Computed values

PET-OMAD-S (machine-learned potential) gives rhombohedral ZrIn3La3Te8 in R-3m a unit-cell volume (hexagonal axes, 45 atoms) of 1592 Å³ and a volume per atom of 35.39 Å³. vdW-DF-cx predicts that hexagonal W5TaN6 in P-6m2 has a cell volume V (Z = 1) of 123.9 Å³. r2SCAN+rVV10 predicts that Ge4SiS6 in Cc has a unit cell volume (Z = 4) of 1041 Å³. GGA-PBEsol predicts that rhombohedral InB4N4P in R3m has a unit cell volume (hexagonal axes) of 256.9 Å³ and a number of formula units Z of 3. r2SCAN+rVV10 gives monoclinic SnAsSe4 in C2/m a unit cell volume (12 atoms) of 296.3 Å³. r²SCAN predicts that monoclinic Pu3PdCs2O12 in C2/m has a cell volume (36 atoms) of 629.6 Å³ and a volume per atom of 17.49 Å³. r²SCAN gives rhombohedral Ru2GaInO6 in R32 a cell volume (hexagonal axes) of 658.8 Å³ and a number of formula units Z of 6. GGA-PBE predicts that cubic aluminium nitride in F-43m has a volume of the unit cell (8 atoms) of 85.37 Å³. r2SCAN+D3(BJ)-ATM predicts that monoclinic AuK4HCl2 in P2/m has a volume of the unit cell of 244.6 Å³ and a number of atoms in the cell of 8. r2SCAN+rVV10 predicts that LaNiAgGa in R3m has a unit cell volume (hexagonal axes) of 242.3 Å³ and a number of formula units Z of 3. DFT-LDA predicts that tetragonal GeS2 (germanium disulphide) in I-42d (remark: doubtful: it relaxed to a cell whose proportions differ from the given one's by over 8%) has a cell volume of 263.8 Å³ and a number of formula units Z of 4. PET-OMat-S (machine-learned potential) gives monoclinic Ga4InSb5 in Cm a unit-cell volume (20 atoms) of 624.9 Å³ and a volume per atom of 31.24 Å³. vdW-DF gives Re3Ge in Pm-3n a volume of the conventional unit cell (Z = 2) of 124.9 Å³ and a volume per atom of 15.62 Å³. r²SCAN predicts that orthorhombic TiSi3O8 in Immm has a unit cell volume of 202.8 Å³ and a number of atoms in the cell of 24. r2SCAN+U gives orthorhombic VPbO3 in Pnma a unit cell volume of 236.8 Å³ and a number of formula units Z of 4. GGA-PBEsol predicts that triclinic Al2Ga4Ag6Se9S3 in P1 has a cell volume (Z = 1) of 557.7 Å³. MACE-MPA-0 (machine-learned potential) gives MoP2 in C2/m a unit cell volume (12 atoms) of 177.7 Å³. MACE-MPA-0 (machine-learned potential) predicts that Si2SeS2 in Cc has a cell volume (20 atoms) of 621.2 Å³. GGA-PBEsol predicts that trigonal MgBaAsH in P3m1 has a volume of the unit cell (Z = 1) of 85.88 Å³. GGA-PBE gives Na in P63/mmc a unit cell volume (2 atoms) of 74.26 Å³. MACE-MPA-0 (machine-learned potential) gives orthorhombic Ti3HfN4 in Cmmm a unit cell volume (16 atoms) of 162.5 Å³. SevenNet-0 (machine-learned potential) gives M'-LuTaO4 in P2/c (remark: doubtful: it relaxed to a cell whose proportions differ from the given one's by over 8%) a unit-cell volume of 151.5 Å³ and a number of atoms in the cell of 12. r²SCAN gives CuPt2ScO6 in Cmmm a unit cell volume (Z = 2) of 225.4 Å³. r²SCAN gives orthorhombic Al2Ga4Sr in Immm a volume of the unit cell of 290.5 Å³, a number of atoms in the cell of 14 and a volume per atom of 20.75 Å³. r²SCAN predicts that monoclinic MoScO2 in P2/c has a volume of the unit cell (Z = 2) of 106.4 Å³ and a volume per atom of 13.30 Å³. GFN1-xTB (tight binding) gives SnSi7 in Cm a unit cell volume of 368.1 Å³ and a number of atoms in the cell of 16. GGA-PBEsol predicts that MgZn2S3 in P3m1 has a unit cell volume of 121.8 Å³, a number of formula units Z of 1 and a volume per atom of 20.31 Å³. DFT-LDA predicts that PtAu3 in P4/mmm has a unit cell volume (4 atoms) of 64.19 Å³. AM05 predicts that hexagonal MgBa3O4 in P63/mmc has a unit cell volume (Z = 2) of 295.2 Å³ and a volume per atom of 18.45 Å³. GGA-PBEsol predicts that Sc2AgGa2 in P4/mbm has a volume of the unit cell (Z = 2) of 183.5 Å³. GFN1-xTB (tight binding) predicts that orthorhombic ReMo3S8 in Pmm2 (remark: doubtful: it relaxed to a cell whose proportions differ from the given one's by over 8%) has a volume of the conventional unit cell (12 atoms) of 212.9 Å³ and a volume per atom of 17.74 Å³. PET-OMat-S (machine-learned potential) predicts that orthorhombic HgMgCa2N2I2 in Cmm2 has a conventional cell volume of 431.1 Å³ and a number of formula units Z of 2.